First-principles data

Formula & Functional & V(300 K) from r2SCAN with phonon contributions [A^3/atom] \\
\hline
tetragonal magnesium orthotitanate & r2SCAN, at 300 K with vibrations & 10.85 \\